Simulation summary

According to r²SCAN + SOC, Ti4FeNi in F-43m has an orbital moment of Fe for a-axis magnetisation of 0.034 Bohr magnetons. At the r²SCAN + SOC level, Ag2NbVS4 in P-6m2 shows an orbital moment of V for a-axis magnetisation of -0.014 Bohr magnetons and an orbital magnetic moment of vanadium with spins along [120] of -0.010 Bohr magnetons. At the r²SCAN + SOC level, Li2TlCrF8 in Cmmm shows a Cr orbital moment for magnetization along the b axis of -0.027 Bohr magnetons and an orbital moment of Cr for a-axis magnetisation of -0.030 Bohr magnetons. At the r²SCAN + SOC level, Nb3Mn2Fe in P4/mmm shows an orbital moment of Fe for c-axis magnetisation of 0.033 Bohr magnetons. According to r²SCAN + SOC, Fe4CoGe2 in R-3m has an orbital moment of Co for c-axis magnetisation of 0.045 Bohr magnetons and an orbital moment of Co for a-axis magnetisation of 0.052 Bohr magnetons. At the r²SCAN + SOC level, Hf2Co2Ir in P4/mbm shows an orbital moment of Co for a-axis magnetisation of 0.054 Bohr magnetons. At the r²SCAN + SOC level, Ba2CoIr in R3m shows an orbital moment of Co for c-axis magnetisation of 0.112 Bohr magnetons and an orbital moment of Co for a-axis magnetisation of 0.065 Bohr magnetons. At the r²SCAN + SOC level, NbVSn4 in I4/mcm shows an orbital moment of V for c-axis magnetisation of -0.023 Bohr magnetons, an orbital moment of Nb for a-axis magnetisation of -0.031 Bohr magnetons and an orbital moment of V for a-axis magnetisation of -0.030 Bohr magnetons. According to r²SCAN + SOC, Fe3Ni12Pd in P4/mmm has an orbital moment of Pd for c-axis magnetisation of 0.028 Bohr magnetons and an orbital moment of Pd for a-axis magnetisation of 0.019 Bohr magnetons. At the r²SCAN + SOC level, Na5CoO2Te in P4/mmm shows an orbital moment of Co for c-axis magnetisation of 0.011 Bohr magnetons and an orbital moment of Co for a-axis magnetisation of 0.067 Bohr magnetons.